Simulation summary

Mo2GaC MAX phase (P63/mmc), (10-10) surface | r2SCAN | γ_surf: 1.69 J/m²
C8H4N2 (P2_1/c, no. 14), pressurized to 1.5 GPa | rVV10 | CBM effective mass: 1.59 m_e
Y2Rh2In (Immm, no. 71) | HISS | calculated Eg: 0.00 eV
CaBi4O9 (P2/c, no. 13) | r2SCAN | bulk modulus B0: 82 GPa
SrPdAgZn (R3m, no. 160) | r2SCAN | bulk modulus B0: 53 GPa
Ba3Bi2O6 (P-1) | HSE06 | calculated smallest direct band-gap energy Eg,dir: 4.08 eV | calculated Eg^SOC: 3.99 eV | calculated minimum vertical band gap in the presence of SOC: 4.01 eV
Rb2Zn3SiAs4 (C222, no. 21) | AMSET without the carriers' screening of phonons (r2SCAN's bands fitted to HSE06's, with spin-orbit coupling) | polar optical phonon (POP) fraction of intrinsic electron scattering at 600 K: 92 % | AMSET n-type PF_best/PF_worst at 600 K and the optimal doping for the best axis: 285.7 | maximum n-type power factor along the best axis at 600 K (AMSET): 9.7 μW/(cm K²) | AMSET n-type conductivity at 600 K for n = 10¹⁹ cm⁻³: 47 S/cm | AMSET carrier mobility at an n-type doping level of 10¹⁹ cm⁻³ and T = 600 K: 29 cm²/(V s)
orthorhombic CsCaI3 (Pnma) | HSE06 | calculated smallest direct band-gap energy Eg,dir: 5.14 eV | calculated Eg^SOC: 4.81 eV | calculated minimum vertical band gap in the presence of SOC: 4.81 eV